Simulation summary

(H3O)PbFe5(HSO4)6(SO4)6 [P1] / r2SCAN+U+rVV10 / cell volume 911.2 Å³ / number of formula units Z 1
InSb3Se3Te3 [Cm] / PBE+D3(BJ) / cell volume (20 atoms) 569.2 Å³